DFT-r2SCAN run on Cu3Au-type TiZn₃(110) surface, TiZn-terminated, with 2 Zn beneath finished: E_vac − EF = 3.9 eV
DFT-PBEsol run on Hg₃Ga₃Se₄Te₂, isolated sheet (remark: doubtful) finished: E_vac − EF = 5.0 eV
DFT-PBEsol run on CeOBiS₂(100) surface in P4/nmm, 8.0 Å film finished: E_vac − EF = 3.8 eV
r2SCAN+rVV10 run on BaMnPF(100) surface in P4/nmm, 7.9 Å film finished: E_vac − EF = 2.9 eV